Computed values

compound & space group & functional & result \\
\hline
ordered BeTe0.5Se0.5 & #115 & PBE+D3(BJ)+SOC & unit cell volume (4 atoms) 76.01 Å³ \\
Mn3Sb4O6F6 & #217 & PBE+U & unit cell volume (38 atoms) 625.1 Å³ \\
CuBr & #194 & GGA-PBEsol & unit cell volume (Z = 2) 83.72 Å³ \\
NaAgFBr & R3m & PET-MAD-S 1.6 (machine-learned potential) & unit cell volume (hexagonal axes, 12 atoms) 231.5 Å³; volume per atom 19.30 Å³ \\
TlAlPAs & #160 & r2SCAN+D3(BJ)-ATM & unit cell volume (hexagonal axes) 595.7 Å³; number of formula units Z 6 \\
Rb2CO3 & #193 & r²SCAN & unit cell volume 206.6 Å³; number of formula units Z 2 \\
Co4InGaO7 & #194 & PBE+U & unit cell volume (26 atoms) 317.7 Å³ \\
Sn2GeSi & #160 & GGA-PBE & unit cell volume (hexagonal axes) 348.8 Å³; number of formula units Z 3 \\
Tc2N & #194 & r²SCAN & unit cell volume 66.78 Å³; number of atoms in the cell 6; volume per atom 11.13 Å³ \\
YPd2Ag3 & #191 & r²SCAN & unit cell volume (6 atoms) 114.5 Å³ \\
BeGa2O4 & #148 & r²SCAN & unit cell volume (hexagonal axes, Z = 18) 1400 Å³; volume per atom 11.11 Å³ \\
Mo2ReS5Te & #8 & r2SCAN+D3(BJ) & unit cell volume 346.4 Å³; number of formula units Z 2 \\